HfNbRh6 (P4/mmm); PET-OMat-S (machine-learned potential) (remark: without LO-TO splitting); highest optical phonon frequency at Γ 216 cm^-1
FeNi₂W (No. 123); HSE12s; density of electronic states g(E) within roughly 0.4 eV on either side of the Fermi level 0.562 states/eV per atom
Sc₂Mn₄Cu₃C₃ (No. 15); DFT (r2SCAN); Sc 3d electron count per atom (filled states) 1.9; normalized first moment of the occupied Sc 3d projected density of states about EF -2.85 eV; Mn 3d electron count per atom (filled states) 5.7; normalized first moment of the occupied Mn 3d projected density of states about EF -2.80 eV; Cu 3d electron count per atom (filled states) 9.7; normalized first moment of the occupied Cu 3d projected density of states about EF -3.14 eV
La₃Ir₂Ga₄ (No. 12); DFT (r2SCAN); La 5d electron count per atom (filled states) 2.1; normalized first moment of the occupied La 5d projected density of states about EF -2.51 eV; La 4f electron count per atom (filled states) 0.2; normalized first moment of the occupied La 4f projected density of states about EF -1.57 eV; Ir 5d electron count per atom (filled states) 8.0; normalized first moment of the occupied Ir 5d projected density of states about EF -2.38 eV
Zr₄N₃ (No. 12); DFT (r2SCAN); bulk modulus B0 210 GPa
Ti₄LiCu (No. 65); hybrid DFT (HSE06); wavenumber of the lowest-lying optical phonon at the Brillouin zone centre (negative if imaginary) 130.9 cm^-1
Ta6AlSn (Pm-3), on the lattice of Ta6AlGe; BEEF-vdW; density of electronic states g(E) within roughly 0.2 eV on either side of the Fermi level 1.304 states/eV per atom
FePTe(001) slab (No. 14), 8.2 Å film; DFT (r2SCAN); mean distance to the closest neighbouring atom 2.273 Å; distance between the top and bottom atomic planes of the slab 6.913 Å; shortest nearest-neighbor distance 2.106 Å
Ag₂Hg₃US₆ (No. 12); r2SCAN+rVV10; distance between the nearest mercury and sulfur atoms 2.37 Å; distance between the nearest uranium and sulfur atoms 2.47 Å; distance between the nearest silver and sulfur atoms 2.55 Å
Sr2Bi2O2Se3 (C2/m), O vacancy; r2SCAN with HSE06 band edges (remark: further charges may be stable); ε(0/2+) − Ev 0.74 eV; Ec − ε(0/2+) 0.95 eV
Pt₃Ir₂Co₅ (No. 156), +1.5% biaxial strain in the (0001) plane; DFT (PBEsol); magnetization M 0.96 μB/atom
RhAuZn₆ (No. 69); DFT (r2SCAN); reflectance at 450 nm 61 %; reflectance at 550 nm 65 %; reflectance at 633 nm 66 %; reflectance at 650 nm 67 %
Be₂Ge₂As₃P (No. 5), at 300 K; DFT (r2SCAN); median phonon mean free path for heat conduction 300 nm; κ-weighted median phonon speed 3.1 km s⁻¹; median phonon scattering time for heat-carrying modes 88 ps
rh-indium oxide, holes; r2SCAN + SOC; Seebeck coefficient at 300 K and a carrier concentration of 1e+18 cm⁻³ 805 μV/K; Seebeck coefficient at 300 K and a carrier concentration of 1e+19 cm⁻³ 607 μV/K; Seebeck coefficient at 300 K and a carrier concentration of 1e+20 cm⁻³ 409 μV/K; Seebeck coefficient at 300 K and a carrier concentration of 1e+21 cm⁻³ 214 μV/K
ZnGa₂TeSe₃ (No. 1); DFT (r2SCAN); refractive index for light polarized at θ = 77° from z and φ = −36° from x 2.702; refractive index for light polarized at θ = 58° from z and φ = 62° from x 2.709; refractive index for light polarized at θ = 35° from z and φ = −145° from x 2.762
amorphous Y2O3, interstitial Cl; hybrid DFT (HSE06) (remark: this method failed its lab check; a learned potential made the glass; the carrier often lies away from the defect); site-to-site spread (1σ) of the (0/-1) transition level above the valence band maximum 0.14 eV